DFT results

When Ba7Hf(BO3)6 [R-3, no. 148] is calculated with r2SCAN meta-GGA, the electron Frohlich coupling is 3.59, the electron polaron binding is 180 meV, the electron polaron mass is 1.6 m_e and the mean longitudinal polar phonon is 48 meV.
We ran r2SCAN meta-GGA on K4Hf5O12 [P-3m1, no. 164] and found that its electron Frohlich coupling is 3.25, its electron polaron binding is 221 meV, its hole Frohlich coupling is 4.89, its hole polaron binding is 342 meV and its mean longitudinal polar phonon is 65 meV.
We ran r2SCAN+rVV10 and r2SCAN on Zn3In2S6 [P3m1, no. 156] and found that its electron Frohlich coupling is 0.491, its electron polaron binding is 16 meV and its electron polaron mass is 0.18 m_e.
When Sr2LaNbN4 [Pmn21, no. 31] is calculated with r2SCAN meta-GGA, the electron Frohlich coupling is 1.70, the electron polaron binding is 99 meV, the electron polaron mass is 1.3 m_e and the mean longitudinal polar phonon is 57 meV.